{"compound": "PtIr₄", "space_group": "#71", "method": "r2SCAN meta-GGA", "worst-axis resistivity scaling figure of merit ρ0 × λ [×10⁻¹⁶ Ω m²]": 5.73}
{"compound": "In₂AgAsSe₂", "space_group": "#119", "method": "WC", "formation energy [eV/atom]": -0.30}
{"compound": "SnPd₃Ba", "space_group": "#74", "method": "r2SCAN meta-GGA", "plasma frequency [eV]": 3.34, "root-mean-square Fermi velocity [×10⁵ m/s]": 4.93, "ρ·λ [×10⁻¹⁶ Ω m²]": 23.1, "lowest free-carrier plasma energy [eV]": 3.30, "largest principal plasma frequency [eV]": 3.41, "ρ × λ (best axis) [×10⁻¹⁶ Ω m²]": 21.8}
{"compound": "AlCo₈Fe₃Mn₄", "space_group": "#221", "method": "r2SCAN meta-GGA", "net spin moment [μB/atom]": 1.96}
{"compound": "CdBiKBr₆", "space_group": "#163", "method": "r2SCAN+rVV10", "occupied Cd 4d band centre relative to the VBM [eV]": -6.99, "Br 4p electron count per atom (filled states)": 5.5, "occupied Br 4p band centre relative to the VBM [eV]": -1.26}
{"compound": "GaFe₂", "space_group": "#62", "method": "r2SCAN meta-GGA", "minimum Fe–Ga interatomic distance [Å]": 2.51}
{"compound": "CoWO₆C", "space_group": "#12", "method": "r2SCAN+U+rVV10", "remark": "the magnetic order is undecided", "net spin moment [μB/atom]": 0.31}
{"compound": "MgTeO4", "space_group": "P2/c", "system": "interstitial H, in equilibrium with the phases into which the crystal would decompose", "method": "r2SCAN with HSE06 band edges", "remark": "further charges may be stable", "formation energy at the VBM for charge state +1 [eV]": -1.97, "formation energy at the VBM for charge state -1 [eV]": 4.96}
{"compound": "Ba2ZnAsP", "space_group": "Pmmn", "method": "r2SCAN+rVV10", "C44 [GPa]": 22.9, "C55 [GPa]": 10.2, "C66 [GPa]": 18.7}
{"compound": "Ti3Co2Au", "space_group": "P4/mmm", "method": "r2SCAN meta-GGA", "Co quadrupolar asymmetry parameter ηQ": 0.00}
{"compound": "BiScO₄", "space_group": "#65", "method": "DFT (PBEsol)", "Hill shear modulus [GPa]": 72.72, "E_Hill [GPa]": 189.3, "Voigt-Reuss-Hill Poisson ratio ν_VRH": 0.302, "polycrystalline longitudinal sound velocity [km s⁻¹]": 6.117, "polycrystalline shear wave velocity [km s⁻¹]": 3.260}
{"compound": "Ag₄Te", "space_group": "#87", "method": "r2SCAN meta-GGA", "colour parameter L*": 78, "a* coordinate in CIELAB color space": -4, "CIELAB b* (+ yellow, − blue)": 1, "CIE 1976 a,b chroma": 4}
{"compound": "AuCo₂Ti₂", "space_group": "#127", "method": "r2SCAN meta-GGA", "incompressibility [GPa]": 163}
{"compound": "LuPt2Si", "space_group": "Pnma", "method": "r2SCAN meta-GGA", "N_5d(EF) of Lu in states/(eV·Lu atom)": 0.43, "N_4f(EF) of Lu in states/(eV·Lu atom)": 0.002, "N_5d(EF) of Pt in states/(eV·Pt atom)": 0.16, "N_3p(EF) of Si in states/(eV·Si atom)": 0.25}
{"compound": "Sn₃CdLi₂S₈", "space_group": "#166", "system": "spin-paired calculation", "method": "r2SCAN meta-GGA", "cell volume per atom [Å^3/atom]": 22.0}
{"compound": "BaTe₃ (100) (P4̄2₁m)/Sr₃P₂O₈ (0001) (R3̄m) interface", "method": "r2SCAN+rVV10 with HSE06 band edges", "valence band step from the substrate to the film [eV]": 0.27, "conduction band step from the substrate to the film [eV]": -5.88}